Calculated properties

With r2SCAN+U, we obtain for MgMnScO4 in Imma a density of 3.91 g/cm³ and an energy above competing phases of 66 meV/atom.

With r²SCAN, we obtain for L12 Fe3Ge(110) a surface energy of 2.06 J/m².

Calculations on TaNiTe5 in Cmcm with r2SCAN+rVV10 yield a theoretical band gap of 0.00 eV.

Calculations on Pd(SeO3)2(010) in P21/c (O-terminated, with O, Se, O and Pd beneath, from the bulk band edges) with HSE yield a surface ionization energy of 10.58 eV.

With r²SCAN, we obtain for VNi14Ge in P4/mmm a mean Bader charge (V) of 1.13 e, a mean Bader charge (Ni) of -0.10 e and a mean Bader charge (Ge) of 0.21 e.

With r2SCAN+U, we obtain for Co36O37 in Cm a largest atomic moment of 2.78 μB and a magnetisation of 1.46 T.

Calculations on Ag2CdGeS4 in I-4 (under biaxial strain of +2.25% in the (001) plane, other dimensions fixed) with DD-RSH-CAM yield a theoretical smallest direct gap of 2.398 eV. Measurements on unstrained Ag2CdGeS4 (orthorhombic, Pna2_1, Pna21) find a band gap of 2.32 eV.

Calculations on CaB4 in Pnma with r²SCAN yield a shear modulus of 139 GPa and a Young's modulus of 321 GPa.

With r2SCAN + SOC, we obtain for ZnGa3ON3 in P1 a valence spin splitting of 0.00 meV, a valence spin splitting coefficient α of 0.08 eV Å and a conduction spin splitting of 0.00 meV.

With HSE, we obtain for BaSbO3 in C2/m a density of 6.729 g/cm³, a mean distance to the nearest neighbour of 2.186 Å, a lattice constant a of 10.36 Å, a lattice constant b of 5.977 Å, a lattice constant c of 6.002 Å and a β of the conventional cell of 125.3 °.

Calculations on YScPdZn in P4mm with r²SCAN (remark: metallic, and in good metals electrons carry most of the heat) yield a bulk over shear modulus of 2.39, a longitudinal sound speed of 4.63 km/s, a transverse sound speed of 2.40 km/s, a mean sound speed of 2.69 km/s, a Debye temperature of 294 K and a minimum lattice thermal conductivity of 0.71 W/(m K).

Calculations on Sr2Pt4InSb3 in P-4m2 with r²SCAN yield a reflectance (450 nm) of 37 %, a reflectance (550 nm) of 55 %, a reflectance (633 nm) of 54 % and a reflectance (650 nm) of 54 %.

With r2SCAN+rVV10, we obtain for C14H12Br2N2Pb in C2/c a field gradient Vzz (Br) of -11.0 ×10²¹ V/m², a field gradient's asymmetry (Br) of 0.62, a quadrupole coupling size (Br) of 82.3 MHz and a highest NQR line (Br) of 43.7 MHz.

With r²SCAN, we obtain for LaBi2O4Br in P4/mmm (-1.6% uniaxial strain parallel to [100]) (remark: without LO-TO splitting) a top optical phonon of 516 cm⁻¹.

With HSE, we obtain for Ga3AlP4 in I-42m an electronic permittivity of 8.46, a refractive index of 2.91, a birefringence of 0.000, a reflectance below the gap of 0.238 and an electronic polarisability of 27.7 Å³ per formula unit.

With r2SCAN+U shifted to the HSE06 gap, we obtain for AcCoSbO6 in C2 an onset of direct absorption at 1 per μm of 3.19 eV, a theoretical onset above band gap of 0.06 eV, an onset of direct absorption at 10 per μm of 3.54 eV, a direct absorption at 589 nm of 0.00 per μm and an efficiency of an ideal solar cell 0.5 μm thick by direct absorption of 2.9 %.

Calculations on Ba2AuZn3Sn4 in P-4m2 with r²SCAN yield an absorption of a small sphere in water (400 to 700 nm) of 14 μm²/μm³ and an absorption of a small sphere in water (700 to 1350 nm) of 7.0 μm²/μm³.

With PET-OMat-S (machine-learned potential), we obtain for cubic perovskite CsHgF3 in Pm-3m (-3.6% biaxial strain in the (111) plane) an energy relative to the unstrained cell of 9.693 meV/atom and a mean in-plane stress, positive in tension of -2.097 GPa.

Calculations on a (010)-oriented slab of Cu2GeTe3 (film thickness ~13 Å) with GGA-PBEsol yield a density of states within about 0.2 eV of the Fermi level of 0.182 states/eV per atom.

With HSE, we obtain for BiMgRh2O6 in R3 a sizes of the largest moments within atomic spheres (O) of 0.15 μB and a sizes of the largest moments within atomic spheres (Rh) of 0.12 μB.

Calculations on PrP3O9·3H2O in P-6 with r²SCAN (remark: signs depend on the cell's orientation) yield a Pockels coefficient (r22) of 0.78 pm/V and a Pockels coefficient (r11) of 0.40 pm/V.

With r²SCAN, we obtain for HfIr2Pt in P4/mmm an electrons per atom (filled shells, Hf 5d) of 3.0, a band centre from the Fermi level (filled shells, Hf 5d) of -3.57 eV, an electrons per atom (filled shells, Ir 5d) of 7.9, a band centre from the Fermi level (filled shells, Ir 5d) of -3.08 eV, an electrons per atom (filled shells, Pt 5d) of 8.8 and a band centre from the Fermi level (filled shells, Pt 5d) of -4.16 eV.

With GGA-PBEsol, we obtain for AuScTe2 in I-42d a volume of 32.1 Å³ per atom.

With HSE06 + SOC, we obtain for hole transport in ZnMoTeO6 in P21212 a Seebeck coefficient at 600 K (doping 1e+18 per cm³) of 824 μV/K, a Seebeck coefficient at 600 K (doping 1e+19 per cm³) of 626 μV/K, a Seebeck coefficient at 600 K (doping 1e+20 per cm³) of 428 μV/K and a Seebeck coefficient at 600 K (doping 1e+21 per cm³) of 230 μV/K.